Calculated properties

DFT-r2SCAN predicts that HfCrAl4 (space group Pmma, no. 51) has a Hf 5d orbital occupancy per atom of 3.1, a hafnium 5d band centre (filled states only, Fermi level at zero) of -2.26 eV, a Cr 3d orbital occupancy per atom of 5.5, a chromium 3d band centre (filled states only, Fermi level at zero) of -1.79 eV, an Al 3p orbital occupancy per atom of 2.2 and an aluminum 3p band centre (filled states only, Fermi level at zero) of -3.72 eV.
DFT-r2SCAN predicts that MgTi5Co6 (space group Immm, no. 71) has a plasma energy of 2.88 eV, a root-mean-square Fermi velocity of 3.51 ×10⁵ m/s, a ρ0λ product of 22.9 ×10⁻¹⁶ Ω m², a minimum plasma frequency of 2.46 eV, a maximum plasma frequency of 3.11 eV and a ρλ along the most favorable axis of 19.7 ×10⁻¹⁶ Ω m².
r²SCAN+rVV10 gives Rb2Te5 (space group C2/m, no. 12) a single-crystal elastic constant C46 of -4.8 GPa.
DFT-r2SCAN predicts that CsSiS3 (space group P-1, no. 2) (+1.5% uniaxial strain along [100]) has a lowest optical-branch frequency at the BZ center (negative for an imaginary mode) of 51.80 cm^-1, a direction-averaged optical dielectric constant of 4.247 and an isotropically averaged refractive index n(λ → ∞) of 2.061.
DFT-HSE06 predicts that Ta on Zr's site in amorphous ZrSiO4 (mean over sites) (remark: this method missed its lab check; a learned potential made the glass) has an unrelaxed charge transition level from E_VBM, +1 → 0 in the +1 geometry of 5.49 eV, an unrelaxed charge transition level, energy below E_CBM, +1 → 0 in the +1 geometry of 0.13 eV, an unrelaxed charge transition level from E_VBM, 0 → +1 in the 0 geometry of 3.32 eV, an unrelaxed charge transition level, energy below E_CBM, 0 → +1 in the 0 geometry of 2.30 eV, an unrelaxed charge transition level from E_VBM, -1 → 0 in the -1 geometry of 3.53 eV and an unrelaxed charge transition level, energy below E_CBM, -1 → 0 in the -1 geometry of 2.08 eV.
In the lab, PbCO3 (Pnma) shows a band gap of 4.4 eV. DFT-HSE06 gives cerussite (lead(II) carbonate) a calculated smallest direct gap of 4.71 eV, a calculated SOC-corrected band gap of 4.36 eV and a calculated lowest direct bandgap including spin-orbit interaction of 4.44 eV.
DFT-r2SCAN predicts that Ba4PdAg2 (space group C2/m) has an average Bader volume per Ba atom of 40.2 Å^3, an average Bader volume per Pd atom of 43.7 Å^3 and an average Bader volume per Ag atom of 39.4 Å^3.
DFT-HSE06 gives a Zr–Si defect pair (Zr(La)–Si(La)) in hexagonal lanthanum(III) oxide (remark: the host may rearrange around Si_La–Zr_La(-2); shallow levels aren't counted) a lowest stable charge state of -2 e.
DFT-r2SCAN predicts that LiBaPO4 (space group P31c) (at 300 K) has an a-axis lattice thermal conductivity of 0.77 W/(m K), a b-axis lattice thermal conductivity of 0.77 W/(m K) and a κph ∥ c of 1.2 W/(m K).
r²SCAN+rVV10 gives Tl3Pu2VSe6 (space group C2/m, no. 12) a partial DOS of Tl 6s states at EF per eV and Tl atom of 0.005, a partial DOS of Tl 6p states at EF per eV and Tl atom of 0.016, a partial DOS of Pu 6d states at EF per eV and Pu atom of 0.042, a partial DOS of Pu 5f states at EF per eV and Pu atom of 1.19, a partial DOS of V 3d states at EF per eV and V atom of 0.44 and a partial DOS of Se 4p states at EF per eV and Se atom of 0.049.
DFT-HSE06 gives Be2MnN2 (space group P-3m1, no. 164) a calculated band gap of 3.14 eV.
DFT-r2SCAN predicts that a neutral O vacancy (V(O)) (next to 2 Bi and 1 Pt) in NiPtBi2O8 (space group P2/m, no. 10) (24-atom cell) has an average outward relaxation of the first-neighbor shell around the defect of -0.056 Å and a max. displacement of host atoms of 0.139 Å.